Calculations on infinite-layer SrCuO2 (+0.75% uniaxial strain along [001]) with PBEsol+DMFT yield an electronic specific heat coefficient of 2.816 mJ/(mol K²).
With PBEsol+DMFT, we obtain for RuBC (#25) (1 + 1 superlattice) an electronic specific heat coefficient of 5.559 mJ/(mol K²).
With r2SCAN, we obtain for ZrTaMn4 (#160) an E above hull of 68 meV per atom, a crystal binding energy relative to isolated atoms of 4.49 eV/atom, a total density of states (TDOS) at EF of 0.63 per eV per atom, an unenhanced Sommerfeld coefficient γ of 8.94 mJ/(mol K²), a density of 8.84 g/cm3 and a ΔEf with SOC of -0.062 eV/atom.
With r2SCAN, we obtain for LaAg2O4 (C2/c) a heat capacity at constant volume (50 K) of 30.1 J/(mol K), a heat capacity at constant volume (100 K) of 70.7 J/(mol K), a heat capacity at constant volume (200 K) of 121.8 J/(mol K), a heat capacity at constant volume (298 K) of 145.6 J/(mol K), a heat capacity at constant volume (600 K) of 165.9 J/(mol K) and a heat capacity at constant volume (1000 K) of 171.5 J/(mol K).